First-principles data

At the r2SCAN meta-GGA level, YSr2SbO6 (P2_1/c) shows a one-dimensional rms displacement of Sr atoms at 298 K of 0.086 angstrom, a one-dimensional rms displacement of Y atoms at 298 K of 0.061 angstrom, a one-dimensional rms displacement of Sb atoms at 298 K of 0.052 angstrom and a one-dimensional rms displacement of O atoms at 298 K of 0.089 angstrom.
According to r²SCAN+U, Y3FeO6 (Cmc21) has a one-dimensional rms displacement of Y atoms at 298 K of 0.065 angstrom, a one-dimensional rms displacement of Fe atoms at 298 K of 0.069 angstrom and a one-dimensional rms displacement of O atoms at 298 K of 0.078 angstrom.
According to r2SCAN meta-GGA, CsIOF4 (Pnma) has a one-dimensional rms displacement of Cs atoms at 298 K of 0.182 angstrom, a one-dimensional rms displacement of I atoms at 298 K of 0.168 angstrom, a one-dimensional rms displacement of O atoms at 298 K of 0.204 angstrom and a one-dimensional rms displacement of F atoms at 298 K of 0.226 angstrom.
At the r2SCAN meta-GGA level, BaTeF6 (Fdd2) shows a one-dimensional rms displacement of Ba atoms at 298 K of 0.108 angstrom, a one-dimensional rms displacement of Te atoms at 298 K of 0.115 angstrom and a one-dimensional rms displacement of F atoms at 298 K of 0.178 angstrom.